First-principles data

monoclinic Rh3MnAs4 (Pm, No. 6) was studied in MS-PBEl, where its net moment equals 0.25 μB per atom. Within DFT-r2SCAN, cubic Mn3Cu13 (Im-3m, No. 229) is found to have a net moment of 0.00 μB per atom. rhombohedral Pt3Ni5 (R-3m, No. 166) (external pressure of 2.5 GPa) was studied in DFT-PBEsol, where its net moment equals 0.53 μB per atom. monoclinic Gd4Ni11In20 (C2/m, No. 12) was studied in DFT-r2SCAN, where its net moment equals 0.00 μB per atom. monoclinic Cs2Bi2US6 (C2/m, No. 12) was studied in r2SCAN+rVV10, where its net moment equals 0.00 μB per atom. Within DFT-HSE06, cubic NiP2 (Pa-3) is found to have a net moment of 0.00 μB per atom. Within r2SCAN+U, tetragonal Ba3FeSbO7 (I4mm, No. 107) is found to have a net moment of 0.00 μB per atom. trigonal LiAlN (P-3m1, No. 164) was studied in DFT-r2SCAN, where its net moment equals 0.00 μB per atom. cubic NaSrHfSbO6 (F-43m, No. 216) was studied in DFT-r2SCAN, where its net moment equals 0.00 μB per atom. Within HSE12s, monoclinic VPb2Br6 (C2/m, No. 12) is found to have a net moment of 0.33 μB per atom. tetragonal WFe2Pt (I-4m2, No. 119) was studied in DFT-r2SCAN, where its net moment equals 0.96 μB per atom. triclinic Mn2FeWO6 (P1, No. 1) was studied in r2SCAN+U, where its net moment equals 0.00 μB per atom. C14 GdRu2 was studied in optB88-vdW, where its net moment equals 2.28 μB per atom. As measured, it has a saturation moment per atom of 2.1 μB (MgZn2 type, 0 K). monoclinic Nb4Fe5Ni2Si (C2/m, No. 12) was studied in DFT-r2SCAN, where its net moment equals 0.00 μB per atom. tetragonal V4MnIr5 (P4/mmm, No. 123) was studied in DFT-PBEsol, where its net moment equals 0.09 μB per atom. Within DFT-r2SCAN, CaBiOBr2F (P4/nmm) is found to have a net moment of 0.00 μB per atom.